Computed values

| formula | symmetry | theory | result |
|---|---|---|---|
| ZnCa | Pm-3m | r²SCAN | unit cell volume (Z = 1) 48.80 Å³ |
| BiZn3I3 | Pm | HSE06 | unit cell volume 256.4 Å³; number of atoms in the cell 7; volume per atom 36.63 Å³ |
| Ta2Si (ditantalum silicide) | I4/mcm | PBEsol | unit cell volume (Z = 4) 189.8 Å³; volume per atom 15.82 Å³ |
| Ge3SiO8 | P3_221 | r2SCAN0 | unit cell volume 478.4 Å³; number of formula units Z 3 |